First-principles data

- BiOCl, sheet: r²SCAN in-plane ⟨Y2D⟩ 93.76 N/m